evGW0 from r2SCAN gives MgAl2Se2S2 [R-3m] an E_g^dir (evGW₀) of 4.29 eV. evGW0 from r2SCAN gives ScAsSe2S [P6_3/m] an E_g^dir (evGW₀) of 2.18 eV.